Calculated properties

monoclinic C20H28MgNa2O26 in C2/m by r2SCAN+rVV10 → elastic constant C44 11.6 GPa, elastic constant C55 11.2 GPa, elastic constant C66 2.6 GPa, elastic constant C15 -1.3 GPa, elastic constant C25 -4.2 GPa, elastic constant C35 10.4 GPa
monoclinic Ca2 Mg3 Si4 in C2/m by DFT-r2SCAN → elastic constant C44 36.7 GPa, elastic constant C55 34.0 GPa, elastic constant C66 28.6 GPa, elastic constant C15 7.3 GPa, elastic constant C25 1.7 GPa, elastic constant C35 -9.5 GPa
Zr3Rh5 in Cmcm by DFT-r2SCAN → elastic constant C44 61.3 GPa, elastic constant C55 19.8 GPa, elastic constant C66 71.4 GPa
monoclinic C12H10N2O in Pc by r2SCAN+rVV10 → elastic constant C11 20.2 GPa, elastic constant C12 9.6 GPa, elastic constant C13 7.4 GPa, elastic constant C22 19.4 GPa, elastic constant C23 12.5 GPa, elastic constant C33 16.4 GPa
C10H17Br2N3 in P21 by r2SCAN+rVV10 → elastic constant C44 6.7 GPa, elastic constant C55 4.6 GPa, elastic constant C66 4.8 GPa, elastic constant C15 -0.7 GPa, elastic constant C25 0.5 GPa, elastic constant C35 -2.3 GPa
tetragonal In3 Sc2 in P4/m by DFT-r2SCAN → elastic constant C11 117 GPa, elastic constant C12 38.0 GPa, elastic constant C13 50.1 GPa, elastic constant C33 109 GPa, elastic constant C44 51.2 GPa, elastic constant C66 43.1 GPa
monoclinic B1 Pd6 in C2/c by DFT-r2SCAN → elastic constant C46 11.7 GPa
Sr3AgIn3 in C2/m by DFT-r2SCAN → elastic constant C46 2.7 GPa
Mg4Pd2In3 in C2/m by DFT-r2SCAN → elastic constant C46 -12.3 GPa
monoclinic Mn1 N2 Sr1 in P21/c by DFT-r2SCAN → elastic constant C11 129 GPa, elastic constant C12 97.0 GPa, elastic constant C13 81.8 GPa, elastic constant C22 113 GPa, elastic constant C23 68.7 GPa, elastic constant C33 111 GPa
La6Pt13Al4 in Im-3m by DFT-r2SCAN → elastic constant C11 172 GPa, elastic constant C12 120 GPa, elastic constant C44 59.4 GPa
triclinic C28H22Cl4N2Pt in P-1 by r2SCAN+rVV10 → elastic constant C45 -2.2 GPa, elastic constant C46 0.8 GPa, elastic constant C56 -0.7 GPa
Sc8IrGa2 in C2/m by DFT-r2SCAN → elastic constant C11 114 GPa, elastic constant C12 52.2 GPa, elastic constant C13 54.4 GPa, elastic constant C22 125 GPa, elastic constant C23 67.5 GPa, elastic constant C33 109 GPa
triclinic MgV4O10·4H2O in P-1 by r2SCAN+U → elastic constant C44 16.1 GPa, elastic constant C55 16.5 GPa, elastic constant C66 31.0 GPa, elastic constant C14 5.3 GPa, elastic constant C15 1.9 GPa, elastic constant C16 -1.3 GPa
beta-V2H in C2/m by DFT-r2SCAN (remark: elastically unstable) → elastic constant C11 294 GPa, elastic constant C12 142 GPa, elastic constant C13 173 GPa, elastic constant C22 311 GPa, elastic constant C23 155 GPa, elastic constant C33 294 GPa
monoclinic Cs2HAsO4·2H2O in P21/c by DFT-r2SCAN → elastic constant C46 -2.0 GPa